amorphous Si63La37 oxynitride with 22% N
functional: r2SCAN+rVV10
remark: a learned potential made the glass
harmonic heat capacity (100 K): 0.191 J/(g K)
harmonic heat capacity (150 K): 0.282 J/(g K)
harmonic heat capacity (200 K): 0.355 J/(g K)
harmonic heat capacity (250 K): 0.414 J/(g K)
harmonic heat capacity (300 K): 0.462 J/(g K)
harmonic heat capacity (400 K): 0.532 J/(g K)

amorphous Ni50B38W12
functional: r²SCAN
remark: a learned potential made the glass
harmonic heat capacity (500 K): 0.412 J/(g K)
harmonic heat capacity (600 K): 0.423 J/(g K)

melt-quenched amorphous Si0.41Mg0.31Al0.28O1.55
functional: r2SCAN+rVV10
remark: a learned potential made the glass
harmonic heat capacity (500 K): 1.01 J/(g K)
harmonic heat capacity (600 K): 1.07 J/(g K)

amorphous As5Te58Se37
functional: r2SCAN+rVV10
remark: a learned potential made the glass
harmonic heat capacity (500 K): 0.231 J/(g K)
harmonic heat capacity (600 K): 0.232 J/(g K)

amorphous Hf79La21 oxynitride with 7% N
functional: r2SCAN+rVV10
remark: a learned potential made the glass
harmonic heat capacity (100 K): 0.124 J/(g K)
harmonic heat capacity (150 K): 0.179 J/(g K)
harmonic heat capacity (200 K): 0.222 J/(g K)
harmonic heat capacity (250 K): 0.253 J/(g K)
harmonic heat capacity (300 K): 0.275 J/(g K)
harmonic heat capacity (400 K): 0.304 J/(g K)

amorphous Si31As24Se45
functional: r2SCAN+rVV10
remark: a learned potential made the glass
harmonic heat capacity (100 K): 0.224 J/(g K)
harmonic heat capacity (150 K): 0.284 J/(g K)
harmonic heat capacity (200 K): 0.321 J/(g K)
harmonic heat capacity (250 K): 0.344 J/(g K)
harmonic heat capacity (300 K): 0.359 J/(g K)
harmonic heat capacity (400 K): 0.376 J/(g K)

melt-quenched amorphous In0.38Sn0.34W0.18Si0.1O1.99
functional: r2SCAN+rVV10
remark: a learned potential made the glass
harmonic heat capacity (500 K): 0.432 J/(g K)
harmonic heat capacity (600 K): 0.448 J/(g K)

melt-quenched amorphous Al0.48Hf0.33Ti0.19O1.76
functional: r2SCAN+rVV10
remark: a learned potential made the glass
harmonic heat capacity (500 K): 0.545 J/(g K)
harmonic heat capacity (600 K): 0.569 J/(g K)

amorphous Si68Ca32 oxide
functional: r2SCAN+rVV10
remark: a learned potential made the glass
harmonic heat capacity (100 K): 0.287 J/(g K)
harmonic heat capacity (150 K): 0.438 J/(g K)
harmonic heat capacity (200 K): 0.559 J/(g K)
harmonic heat capacity (250 K): 0.655 J/(g K)
harmonic heat capacity (300 K): 0.733 J/(g K)
harmonic heat capacity (400 K): 0.849 J/(g K)

melt-quenched amorphous C-H-B-Si (26 at.% H, 23 at.% B and 8 at.% Si, balance C, 2.093 g/cm3)
functional: r2SCAN+rVV10
remark: a learned potential made the glass
harmonic heat capacity (500 K): 1.52 J/(g K)
harmonic heat capacity (600 K): 1.69 J/(g K)

melt-quenched amorphous Si0.77K0.23O1.655
functional: r2SCAN+rVV10
remark: a learned potential made the glass
harmonic heat capacity (100 K): 0.305 J/(g K)
harmonic heat capacity (150 K): 0.444 J/(g K)
harmonic heat capacity (200 K): 0.557 J/(g K)
harmonic heat capacity (250 K): 0.652 J/(g K)
harmonic heat capacity (300 K): 0.731 J/(g K)
harmonic heat capacity (400 K): 0.851 J/(g K)

melt-quenched amorphous In0.41Sn0.32Zn0.27O1.52
functional: r2SCAN+rVV10
remark: a learned potential made the glass
harmonic heat capacity (100 K): 0.174 J/(g K)
harmonic heat capacity (150 K): 0.252 J/(g K)
harmonic heat capacity (200 K): 0.313 J/(g K)
harmonic heat capacity (250 K): 0.357 J/(g K)
harmonic heat capacity (300 K): 0.388 J/(g K)
harmonic heat capacity (400 K): 0.427 J/(g K)